Simulation summary

Within r2SCAN, monoclinic Co1 S4 Zr2 (space group #8) is found to have a mean on-site interatomic force constant (IFC) for Co of 132 N/m, a mean on-site interatomic force constant (IFC) for Zr of 166 N/m and a mean on-site interatomic force constant (IFC) for S of 152 N/m.
orthorhombic Cu5 Pt2 Zn1 (space group #55) was studied in r2SCAN, where its average atomic basin volume of platinum from Bader analysis equals 18.0 Å^3, its average atomic basin volume of copper from Bader analysis equals 11.0 Å^3 and its average atomic basin volume of zinc from Bader analysis equals 10.6 Å^3.
Within r2SCAN, Mg3HgS4 (space group P-43m) is found to have an electronic dielectric constant of 4.62, an ionic permittivity of 3.87, a refractive index n of 2.15, a birefringence of 0.000, a normal-incidence reflectance below the band gap of 0.133 and an electronic polarizability αe of 24.5 Å³ per formula unit.
Within r2SCAN, Ba3TiO5 (space group I4/mcm) is found to have a formation energy relative to the convex hull of 0.0 meV/atom, a cohesion energy of 5.95 eV/atom and a theoretical density of 5.64 g/cm^3.
trigonal Ag1 F6 Ru1 (space group #163) was studied in r2SCAN, where its bulk modulus equals 16 GPa.
Within r2SCAN, Y3AsP2 (space group I4/mmm) is found to have a C11 of 165 GPa, a C12 of 65.7 GPa, a C13 of 29.9 GPa, a C33 of 202 GPa, a C44 of 49.5 GPa and a C66 of 85.8 GPa.
monoclinic Cr1 Cs3 F6 (space group #12) was studied in r2SCAN+U, where its number of electrons in occupied 5p states per Cs atom equals 5.9, its occupied Cs 5p band center relative to the valence band maximum equals -7.02 eV, its number of electrons in occupied 3d states per Cr atom equals 3.9, its occupied Cr 3d band center relative to the valence band maximum equals -1.89 eV, its number of electrons in occupied 2p states per F atom equals 5.7 and its occupied F 2p band center relative to the valence band maximum equals -3.27 eV.
hexagonal Au1 Pd2 Zn6 (space group #189) was studied in r2SCAN, where its position of the reflectivity dip equals 450 nm and its reflectivity at the dip wavelength equals 51 %.